First-principles data

Within GFN1-xTB (tight binding), SnGe [Imm2, #44] is found to have a unit cell volume (20 atoms) of 568.1 Å³.

Within vdW-DF3-opt2, CsRb2Na3Bi2 [R-3m, #166] is found to have a unit cell volume (hexagonal axes) of 1053 Å³ and a number of formula units Z of 3.

W6PtGa [Pm-3, #200] was studied in HSE06 hybrid DFT, where its unit-cell volume (8 atoms) equals 123.3 Å³ and its volume per atom equals 15.41 Å³.

Within PET-OMat-S (machine-learned potential), MoCo2B4 [Immm, #71] is found to have a unit cell volume (14 atoms) of 115.3 Å³.

In3Ga2P2As3 [R3m, #160] was studied in PET-MAD-S 1.6 (machine-learned potential), where its volume of the unit cell (hexagonal axes) equals 752.0 Å³ and its number of formula units Z equals 3.

Sr3Ta2O8 [R-3m, #166] was studied in r²SCANh, where its volume of the unit cell (hexagonal axes) equals 610.7 Å³ and its number of formula units Z equals 3.

Ag3SbTe4 [C2/m] was studied in r²SCAN+rVV10, where its volume of the conventional unit cell equals 418.7 Å³ and its number of formula units Z equals 2.

Within HSE06+D3, YSbSe3 [Pnma, #62] is found to have a conventional cell volume of 539.6 Å³, a number of formula units Z of 4 and a volume per atom of 26.98 Å³.

Within r²SCAN+rVV10, UReO6 [P2_1/c, #14] is found to have a conventional cell volume (32 atoms) of 470.1 Å³.

Within r2SCAN meta-GGA, Ag3As2O7 [P21/c] is found to have a cell volume V of 697.4 Å³, a number of formula units Z of 4 and a volume per atom of 14.53 Å³.

Within OFR2, Pb2CaNSb [P4/mmm, #123] is found to have a cell volume V of 120.5 Å³ and a number of atoms in the cell of 5.

Within r2SCAN meta-GGA, RbNa2 [P6_3/mmc, #194] is found to have a conventional cell volume (12 atoms) of 641.8 Å³.

Ca2InVO6 [P2_1/c, #14] was studied in DFT (PBE), where its cell volume V equals 247.2 Å³ and its number of formula units Z equals 2.

CdMg3SeTe3 [Amm2, #38] was studied in PET-OMat-S+D3(BJ) (machine-learned potential), where its conventional cell volume equals 506.7 Å³, its number of atoms in the cell equals 16 and its volume per atom equals 31.67 Å³.

Sr8Cr3RuO16 [I422, #97] was studied in r²SCAN+U, where its volume of the conventional unit cell (56 atoms) equals 739.8 Å³.

cubic diamond (carbon) was studied in DFT-LDA, where its volume of the conventional unit cell (8 atoms) equals 44.28 Å³ and its volume per atom equals 5.535 Å³.

Within r²SCAN+U, Ba2AgCo3F12 [C2/m, #12] is found to have a conventional cell volume (36 atoms) of 507.6 Å³.

Within DFT (PBEsol), Na2AgAuTeSe [Pmm2, #25] is found to have a volume of the unit cell of 137.3 Å³, a number of formula units Z of 1 and a volume per atom of 22.89 Å³.

Rb2CdZn2GeTe6 [P2_12_12_1, #19] was studied in r2SCAN meta-GGA, where its unit cell volume equals 1662 Å³, its number of formula units Z equals 4 and its volume per atom equals 34.63 Å³.

Zr3Si3N8 [P-6, #174] was studied in MACE-MPA-0 (machine-learned potential), where its unit cell volume (Z = 1) equals 189.6 Å³.

Ba2CaF6 [P-3m1, #164] was studied in r2SCAN meta-GGA, where its cell volume V equals 159.0 Å³ and its number of formula units Z equals 1.

Within r²SCAN+D4, TeS [P3_121, #152] is found to have a cell volume V of 175.6 Å³ and a number of atoms in the cell of 6.

Within r²SCAN+rVV10, GeSb4S7 [P-3m1, #164] is found to have a conventional cell volume of 282.7 Å³ and a number of atoms in the cell of 12.

thenardite-type silver(I) sulfate was studied in r2SCAN meta-GGA, where its unit-cell volume equals 763.6 Å³, its number of atoms in the cell equals 56 and its volume per atom equals 13.64 Å³.

Nb4Mo6Mn5 [P4_2/mnm, #136] was studied in DFT (PBE), where its volume of the conventional unit cell equals 446.4 Å³ and its number of atoms in the cell equals 30.

Within r2SCAN meta-GGA, Mg2AgGa3 [Cmcm, #63] is found to have a unit cell volume (Z = 4) of 436.1 Å³.

NaTlSnF6 [P312] was studied in r2SCAN meta-GGA, where its unit cell volume equals 166.4 Å³, its number of formula units Z equals 1 and its volume per atom equals 18.49 Å³.

Rb2MnI6 [Fm-3m, #225] was studied in DFT (PBE), where its unit-cell volume equals 1516 Å³ and its number of formula units Z equals 4.

In3Ga3Al2As8 [P3m1, #156] was studied in GFN1-xTB (tight binding), where its unit-cell volume equals 386.2 Å³, its number of formula units Z equals 1 and its volume per atom equals 24.14 Å³.

C14 Laves phase CaLi2 [P6_3/mmc, #194] was studied in DFT (PBEsol), where its unit cell volume equals 325.7 Å³ and its number of atoms in the cell equals 12.

BaSrNbSiO6 [F-43m, #216] was studied in DFT (PBEsol), where its cell volume (40 atoms) equals 466.0 Å³.

Within r²SCAN+rVV10, AlTa2Se6 [C2/m, #12] is found to have a conventional cell volume (18 atoms) of 417.4 Å³.